crystal, space group, system, functional, result, measured
PbPdO2, Imma, -, r²SCAN, "constant-volume heat capacity (Cv, 50 K) 23.2 J/(mol K); constant-volume heat capacity (Cv, 100 K) 42.8 J/(mol K); constant-volume heat capacity (Cv, 200 K) 69.2 J/(mol K); constant-volume heat capacity (Cv, 298 K) 82.4 J/(mol K); constant-volume heat capacity (Cv, 600 K) 94.8 J/(mol K); constant-volume heat capacity (Cv, 1000 K) 98.0 J/(mol K)", -
SrCo2(AsO4)2, #2, -, "harmonic phonons (r2SCAN+U, with PBEsol+U's Born charges)", r2SCAN+U top-to-bottom frequency ratio of the first phonon gap (1 if gapless) 1.35; E_ZPE (r²SCAN+U) 68.8 meV/atom; r2SCAN+U vibrational entropy S_vib at 298 K 273 J/(mol K); vibrational heat capacity C_v at 298 K from r2SCAN+U harmonic phonons 243 J/(mol K), -
HfCoC, #189, -, r²SCAN, energy above hull (E_hull) 370 meV/atom; E_coh 6.59 eV per atom; density of states at the Fermi energy 0.21 per eV per atom; bare Sommerfeld coefficient 1.50 mJ/(mol K²); calculated density 12.45 g/cm3; formation energy with SOC -0.355 eV per atom, -
Rb2Np2PuTe6, C2/m, -, r2SCAN+rVV10, energy above hull (E_hull) 53 meV/atom; E_coh 4.07 eV per atom; density of states at the Fermi energy 0.37 per eV per atom; bare Sommerfeld coefficient 9.7 mJ/(mol K²); calculated density 6.10 g/cm3; formation energy with SOC -1.296 eV per atom, -
A15 V3Pt, Pm-3n, -, PBEsol+DMFT, γ 22.076 mJ/(mol K²), -
SrFeRhAs2, #119, -, r²SCAN, energy above hull (E_hull) 37 meV/atom; E_coh 4.26 eV per atom; density of states at the Fermi energy 0.76 per eV per atom; bare Sommerfeld coefficient 8.95 mJ/(mol K²); calculated density 6.62 g/cm3, -
La3Fe2Ru4, #2, -, r²SCAN, energy above hull (E_hull) 75 meV/atom; E_coh 5.23 eV per atom; density of states at the Fermi energy 0.86 per eV per atom; bare Sommerfeld coefficient 18.36 mJ/(mol K²); calculated density 9.25 g/cm3, -
BaNiSn3, #107, -, PBEsol+DMFT, γ 4.770 mJ/(mol K²), -
Hf2InGa, #123, -, r²SCAN, energy above hull (E_hull) 64 meV/atom; E_coh 4.86 eV per atom; density of states at the Fermi energy 0.56 per eV per atom; bare Sommerfeld coefficient 5.28 mJ/(mol K²); calculated density 11.42 g/cm3; formation energy with SOC -0.367 eV per atom, -
Ti2AlC, #166, (11-20)-plane biaxial strain: -1%, PBEsol+DMFT, γ 3.564 mJ/(mol K²), "unstrained Ti2AlC (MAX phase, P63/mmc): Sommerfeld coefficient 4.6 mJ/(mol K²) (low-temperature heat capacity)"
La2Pd6Si, #71, -, r²SCAN, energy above hull (E_hull) 15 meV/atom; E_coh 5.01 eV per atom; density of states at the Fermi energy 0.24 per eV per atom; bare Sommerfeld coefficient 5.13 mJ/(mol K²); calculated density 9.25 g/cm3, -
Ti2FeIr2AuAl2, #115, -, r²SCAN, energy above hull (E_hull) 75 meV/atom; E_coh 5.59 eV per atom; density of states at the Fermi energy 0.46 per eV per atom; bare Sommerfeld coefficient 8.64 mJ/(mol K²); calculated density 11.32 g/cm3; formation energy with SOC -0.725 eV per atom, -